We ran DFT (r2SCAN) on Zr₈GeSi₇ in P1̄ and found that its unit cell volume (32 atoms) is 569.6 Å³.

We ran r2SCAN+D4 on P₄Se₅S in Cm and found that its cell volume (20 atoms) is 447.3 Å³ and its volume per atom is 22.37 Å³.

We ran DFT (r2SCAN) on Ba2N6BrF in Pm and found that its unit cell volume (10 atoms) is 193.7 Å³.

We ran MACE-MPA-0 (machine-learned potential) on GeO2 in P41212 and found that its cell volume V (Z = 4) is 193.2 Å³.

We ran hybrid DFT (HSE06) on aluminum niobate in Cmmm and found that its unit cell volume is 122.8 Å³, its number of formula units Z is 2 and its volume per atom is 10.23 Å³.

When Al₃PAs₂ in Imm2 is calculated with PET-MAD-S 1.6+D3(BJ) (machine-learned potential), the conventional cell volume is 261.4 Å³ and the number of formula units Z is 2.

We ran DFT-PBEsol on silver selenide in Cmce and found that its unit cell volume (12 atoms) is 234.5 Å³.

When rock-salt AlP in Fm-3m is calculated with GFN1-xTB (tight binding), the unit cell volume is 138.9 Å³, the number of formula units Z is 4 and the volume per atom is 17.36 Å³.

We ran DFT-PBE on SrPtAl in P6̄m2 and found that its unit cell volume is 75.42 Å³ and its number of formula units Z is 1.

We ran BEEF-vdW on Ca₃Cu₂Hg₂P₄ in P3̄m1 and found that its cell volume is 231.5 Å³, its number of atoms in the cell is 11 and its volume per atom is 21.05 Å³.

When eitelite Na₂Mg(CO₃)₂ is calculated with r2SCAN+D4, the unit cell volume (hexagonal axes, 33 atoms) is 340.2 Å³.

When B₂₂P₄S₃ in R3̄m is calculated with DFT (r2SCAN), the volume of the unit cell (hexagonal axes, Z = 6) is 1747 Å³ and the volume per atom is 10.04 Å³.

We ran DFT-PBEsol on PbSi₃ in C2/m and found that its unit cell volume is 385.8 Å³, its number of atoms in the cell is 16 and its volume per atom is 24.11 Å³.

When Ba2LaNbO6 in P21/c is calculated with DFT (r2SCAN), the unit cell volume is 323.8 Å³ and the number of formula units Z is 2.

When B33 ZrPd is calculated with PET-MAD (a learned potential that was trained on r2SCAN), at its own relaxed structure and not DFT's, the unit cell volume is 152.6 Å³ and the number of atoms in the cell is 8.

When Ni₄CrCl₁₀ in Pnnm is calculated with r2SCAN+U+rVV10, the volume of the conventional unit cell (30 atoms) is 584.4 Å³ and the volume per atom is 19.48 Å³.